* Rh3Bi2S2 (C2/m), neutral S vacancy, S-rich: r2SCAN defect formation enthalpy ΔHf 2.36 eV
* ordered YSe0.75S0.25 (Cmmm, orthorhombic): r2SCAN average net Bader charge per Y atom 1.69 e, average net Bader charge per Se atom -1.61 e, average net Bader charge per S atom -1.91 e
* Ba3LaTa3O12 (R3m): r2SCAN NLO coefficient d_powder 1.67 pm/V, maximum SHG coefficient d for parallel pump and harmonic polarizations 2.41 pm/V, Miller's rule coefficient Δ 0.033 pm/V
* half-Heusler TiIrSb (F-43m): AM05 lowest optical phonon frequency at Γ (imaginary shown as negative) 195.0 cm⁻¹, ε∞ (isotropic average) 17.84, static refractive index n(0) averaged over directions 4.224, ne − no 0.000